First-principles data

- Ir3Si7 in Im-3m, (110) surface, ending in IrSi over Si, from the bulk band edges: DFT (r2SCAN) surface ionization energy 4.91 eV